Simulation summary

- Hf3Sn (P63/mmc): GGA-PBEsol cell volume V 167.4 Å³, number of formula units Z 2
- Mg₄CdS₅ (R3m): r²SCAN unit cell volume (hexagonal axes) 696.6 Å³, number of atoms in the cell 30
- Y₂ScGaN₄ (R3m): r²SCAN unit cell volume (hexagonal axes, 24 atoms) 299.5 Å³
- C12H10Cl2CdN2O4 (P-1): HSE06+D3(BJ) volume of the unit cell (31 atoms) 342.0 Å³
- cerium tetraboride (P4/mbm): PET-OMat (a learned potential that was trained on PBE), at its own relaxed structure and not DFT's cell volume V 209.6 Å³, number of atoms in the cell 20
- TlAgSe (P2₁3): r²SCAN+rVV10 cell volume (Z = 4) 319.4 Å³, volume per atom 26.62 Å³
- Mn3CoGa4 (P4/mmm): GGA-PBEsol unit cell volume (Z = 1) 99.71 Å³
- GePb5C2 (Pmm2): GGA-PBEsol volume of the conventional unit cell 203.1 Å³, number of formula units Z 1
- Pb4Se3S (P4/mmm): r²SCAN+rVV10 unit-cell volume (8 atoms) 226.2 Å³
- Fe₃Ni₄ (I4/mmm): r²SCAN unit cell volume 156.4 Å³, number of formula units Z 2, volume per atom 11.17 Å³
- Ir₃Au (Cmmm): TM unit cell volume 118.0 Å³, number of formula units Z 2
- TiAg (P4/nmm): r²SCAN volume of the conventional unit cell (4 atoms) 67.41 Å³
- Na₂ZnIn₂S₅ (P1̄): r²SCAN+rVV10 volume of the unit cell (Z = 2) 399.6 Å³, volume per atom 19.98 Å³
- Ba₃Mg₄Ag₄ (Immm): r²SCAN unit cell volume 631.6 Å³, number of formula units Z 2
- tetragonal Nb₅Ge₃: r²SCAN+D3 volume of the conventional unit cell 525.1 Å³, number of formula units Z 4
- Ta₂NiSi₂ (P4/mbm): PET-OMat-S (machine-learned potential) cell volume V 143.8 Å³, number of atoms in the cell 10